DFT-r2SCAN run on AcAu2Cd4 (I4/mmm) finished: cell volume V (Z = 2) = 315.3 Å³
DFT-r2SCAN run on In5AlO4 (P-3m1) finished: unit cell volume = 1319 Å³, number of atoms in the cell = 80
r2SCAN+U run on CuFe2O2F4 (P4_2/mnm) finished: unit cell volume = 196.9 Å³, number of formula units Z = 2, volume per atom = 10.94 Å³
PET-OMAD-S (machine-learned potential) run on NbWAl10 (R-3) finished: conventional cell volume (hexagonal axes) = 558.8 Å³, number of formula units Z = 3
r2SCAN+D3(BJ) run on V2Se (P4/nmm) finished: volume of the conventional unit cell = 92.70 Å³, number of atoms in the cell = 6, volume per atom = 15.45 Å³
SevenNet-l3i5 (machine-learned potential) run on UHg2 (P6/mmm) finished: unit-cell volume (3 atoms) = 70.58 Å³
MACE-MPA-0 (machine-learned potential) run on Ru3Co3Pt2Ni2 (P4mm) finished: unit cell volume (Z = 1) = 128.2 Å³, volume per atom = 12.82 Å³
HISS run on MnCo2Pt (P4/mmm) finished: conventional cell volume = 55.26 Å³, number of atoms in the cell = 4, volume per atom = 13.82 Å³